Ag3Hf2F14 (P-1) was studied in r²SCAN, where its C11 equals 42.1 GPa, its C12 equals 29.7 GPa, its C13 equals 28.7 GPa, its C22 equals 67.0 GPa, its C23 equals 32.6 GPa and its C33 equals 81.3 GPa.